First-principles data

According to r2SCANh, CuAgGa2Br8 in C2, monoclinic has a V/N of 31.9 Å³/atom. At the SevenNet-l3i5 (machine-learned potential) level, IrCo6Ni5 in Cmmm, orthorhombic shows a V/N of 11.1 Å³/atom. According to EAM (force field), NiAu3 in I4/mmm has a V/N of 15.6 Å³/atom. At the r2SCAN+D3(BJ)-ATM level, CaAgAuIn in F-43m, cubic shows a V/N of 20.9 Å³/atom. At the r2SCAN level, Ba2Ca in R-3m, rhombohedral shows a V/N of 58.9 Å³/atom. At the MACE-MPA-0 (machine-learned potential) level, Mn4FeRu3Ni4In4 in P-43m shows a V/N of 14.7 Å³/atom. According to r2SCAN, Cs2KMoBrF5 in I4mm, tetragonal has a V/N of 23.7 Å³/atom. According to r2SCAN+rVV10, C14H11ClN2OS in P-1, triclinic has a V/N of 10.4 Å³/atom.